Calculated properties

With r2SCAN, we obtain for F19 Ga3 Sn5 in I4cm a unit cell volume of 1611 Å³, a number of atoms in the cell of 108 and a volume per atom of 14.92 Å³.